{"formula": "In2Sb3O10", "sg": "P-421m", "xc": "PBEsol", "volume of the conventional unit cell (Z = 2) [Å³]": 377.1}
{"formula": "CuSCN", "sg": "Pbca", "xc": "rev-vdW-DF2", "volume of the conventional unit cell [Å³]": 519.0, "number of formula units Z": 8}
{"formula": "Zr2Ti2GeSi", "sg": "P4mm", "xc": "PET-OMat-S (machine-learned potential)", "volume of the conventional unit cell [Å³]": 107.8, "number of formula units Z": 1}
{"formula": "NaLiH2", "sg": "P4/mmm", "xc": "PBE+D3(BJ)", "volume of the conventional unit cell [Å³]": 42.19, "number of formula units Z": 1}
{"formula": "fluorite-type platinum dialuminide", "sg": "Fm-3m", "xc": "r2SCAN", "volume of the conventional unit cell [Å³]": 205.5, "number of formula units Z": 4, "volume per atom [Å³]": 17.12}
{"formula": "LiBaI2Br", "sg": "Cmcm", "xc": "r2SCAN", "volume of the conventional unit cell [Å³]": 696.6, "number of atoms in the cell": 20, "volume per atom [Å³]": 34.83}
{"formula": "CoCuInBi", "sg": "Pmc21", "xc": "MACE-MPA-0 (machine-learned potential)", "volume of the conventional unit cell [Å³]": 147.6, "number of formula units Z": 2}
{"formula": "SeCl4", "sg": "C2/c", "xc": "optB86b-vdW", "volume of the conventional unit cell [Å³]": 2118, "number of atoms in the cell": 80}
{"formula": "HfPtTe4", "sg": "P1", "xc": "rev-vdW-DF2", "volume of the conventional unit cell (Z = 4) [Å³]": 677.4, "volume per atom [Å³]": 28.22}
{"formula": "SrIn2Cl8", "sg": "P2/c", "xc": "r2SCAN+rVV10", "volume of the conventional unit cell (22 atoms) [Å³]": 644.2}
{"formula": "Rb2HfCl4Br2", "sg": "I4/mmm", "xc": "PET-MAD-S 1.6+D3(BJ) (machine-learned potential)", "volume of the conventional unit cell (18 atoms) [Å³]": 537.4}
{"formula": "alpha-lithium metaaluminate", "xc": "PBE", "volume of the conventional unit cell (hexagonal axes) [Å³]": 99.96, "number of formula units Z": 3}